Calculated properties

crystal	symmetry	theory	result
Rh2TiGe	I4/mmm	HSE06	volume of the conventional unit cell (Z = 2) 111.3 Å³; volume per atom 13.91 Å³
orthorhombic antiperovskite Ba3SiO	-	r2SCAN+rVV10	volume of the conventional unit cell (20 atoms) 607.6 Å³; volume per atom 30.38 Å³
α-ZrSi	Pnma	HSE06	volume of the conventional unit cell 139.9 Å³; number of atoms in the cell 8
ScZrB4	P6/mmm	r²SCAN	volume of the conventional unit cell 61.02 Å³; number of atoms in the cell 6; volume per atom 10.17 Å³
Cu3AsS4	P-43m	PBEsol	volume of the conventional unit cell 142.8 Å³; number of atoms in the cell 8; volume per atom 17.85 Å³
Co4Nd2CaSr	P3m1	r²SCAN	volume of the conventional unit cell (8 atoms) 208.2 Å³
CrPt5	Cmmm	LDA	volume of the conventional unit cell (Z = 2) 170.7 Å³
Zn6S2Se3Te	P3m1	PBEsol	volume of the conventional unit cell (Z = 1) 266.0 Å³
PdNa2Te	P6_3/mmc	r²SCAN	volume of the conventional unit cell 187.4 Å³; number of formula units Z 2; volume per atom 23.43 Å³
ZnHgSe2	R3m	Stillinger-Weber (force field)	volume of the conventional unit cell (hexagonal axes) 303.3 Å³; number of atoms in the cell 12
InCsSe	C2/m	rMS-RPBEl	volume of the conventional unit cell (Z = 4) 547.8 Å³
GaIn2AlRb4As4O2	P1	r²SCAN	volume of the conventional unit cell (14 atoms) 365.3 Å³
C26H36N2O4	P-1	r2SCAN+rVV10	volume of the conventional unit cell (68 atoms) 554.2 Å³
Be2CdZnTe2Se2	Pmm2	PBEsol	volume of the conventional unit cell (8 atoms) 187.4 Å³; volume per atom 23.42 Å³
CaGaSnH	P3m1	PBE	volume of the conventional unit cell 82.88 Å³; number of atoms in the cell 4
AlIn4As2Sb3	R3m	PET-OMAD-S+D3(BJ) (machine-learned potential)	volume of the conventional unit cell (hexagonal axes) 893.7 Å³; number of atoms in the cell 30
zincblende HgS	-	Stillinger-Weber (force field)	volume of the conventional unit cell (8 atoms) 201.0 Å³; volume per atom 25.13 Å³
Ta3Nb3Sn2	R32	PBE	volume of the conventional unit cell (hexagonal axes) 451.7 Å³; number of formula units Z 3; volume per atom 18.82 Å³
CrSi2-type NbGe2	-	r²SCAN	volume of the conventional unit cell (9 atoms) 145.5 Å³; volume per atom 16.17 Å³
CsKMgSe2	P-4m2	LDA	volume of the conventional unit cell 161.4 Å³; number of formula units Z 1
Hf4C2S3	R3m	r²SCAN	volume of the conventional unit cell (hexagonal axes, Z = 3) 452.2 Å³
TaFeBa2O6	Fm-3m	r2SCAN+U	volume of the conventional unit cell 535.2 Å³; number of atoms in the cell 40; volume per atom 13.38 Å³
Sn3Hg2Sr3	Cmcm	r²SCAN	volume of the conventional unit cell (Z = 4) 974.4 Å³; volume per atom 30.45 Å³
PdCa4Se3	R-3m	r2SCAN+rVV10	volume of the conventional unit cell (hexagonal axes) 613.4 Å³; number of atoms in the cell 24
BiTlSeF2	P3m1	r2SCAN+rVV10	volume of the conventional unit cell (Z = 1) 113.5 Å³; volume per atom 22.70 Å³
MgZnO2	Pmc21	Hartree-Fock	volume of the conventional unit cell 95.68 Å³; number of atoms in the cell 8; volume per atom 11.96 Å³
α-Ta5Si3	I4/mcm	PET-MAD (a learned potential that was trained on r2SCAN), at its own relaxed structure and not DFT's	volume of the conventional unit cell (Z = 4) 504.0 Å³
RhNaSe2	R-3m	LDA	volume of the conventional unit cell (hexagonal axes) 233.3 Å³; number of atoms in the cell 12
V2MgF6	P1	r2SCAN+U	volume of the conventional unit cell (Z = 2) 215.8 Å³
CuAg3Br4	R-3m	PBE	volume of the conventional unit cell (hexagonal axes) 564.8 Å³; number of atoms in the cell 24
In2PSb	P-4m2	r²SCAN	volume of the conventional unit cell 97.28 Å³; number of formula units Z 1
CoS2	Pnnm	r²SCAN	volume of the conventional unit cell 86.34 Å³; number of atoms in the cell 6